Formula, Space group, Case, Theory, Remark, Result
cubic Al (111) grown on cubic SrF2 (111), -, -, r2SCAN+rVV10, -, shortest distance across 1.97 Å; interface dipole 1.78 eV
Cr10MnCu, "C2/m, monoclinic", -, r2SCAN+rVV10, doubtful, volume 13.5 Å³ per atom
4H-carborundum, -, fluorine–arsenic defect pair (F(i)–As(Si)), DFT-HSE06, -, binding energy (positive if they attract) (Fermi level at the valence band's top) -0.36 eV; binding energy (positive if they attract) (Fermi level at mid-gap) 0.52 eV; binding energy (positive if they attract) (Fermi level at the conduction band's bottom) 0.52 eV; binding energy (positive if they attract) (between neutral defects) 3.66 eV
Cs2Sb, "Pnma, orthorhombic", -, "HSE06, corrected for spin-orbit coupling", it relaxed far from the starting structure, theoretical band gap 0.54 eV
Nb2CuIn, "P4/mmm, tetragonal", -, DFT-r2SCAN, -, nearest neighbours (Cu–In) 2.77 Å; nearest neighbours (Nb–Nb) 2.77 Å
Cd2OS, "Cm, monoclinic", -, DFT-r2SCAN, -, vibrational free energy (50 K) 38 meV/atom; vibrational free energy (100 K) 33 meV/atom; vibrational free energy (200 K) 13 meV/atom; vibrational free energy (298 K) -17 meV/atom; vibrational free energy (600 K) -150 meV/atom; vibrational free energy (1000 K) -384 meV/atom
MnNiGe, "P4/nmm, tetragonal", -, DFT-r2SCAN, -, energy of formation -0.29 eV per atom
"glassy C:H (21 at.% H, mass density 2.171 g cm⁻³)", -, -, r2SCAN+rVV10, a learned potential made the glass; this method failed its lab check; its conductivities tend to be low, Allen-Feldman thermal conductivity (100 K) 0.388 W/(m K); Allen-Feldman thermal conductivity (150 K) 0.686 W/(m K); Allen-Feldman thermal conductivity (200 K) 0.974 W/(m K); Allen-Feldman thermal conductivity (250 K) 1.23 W/(m K); Allen-Feldman thermal conductivity (400 K) 1.77 W/(m K); Allen-Feldman thermal conductivity (500 K) 1.99 W/(m K)